First-principles data

* PtPb [P63/mmc]: DFT-PBE unit cell volume 92.64 Å³, number of formula units Z 2
* fluorite-type CoSi$_2$: rVV10 unit cell volume (12 atoms) 156.5 Å³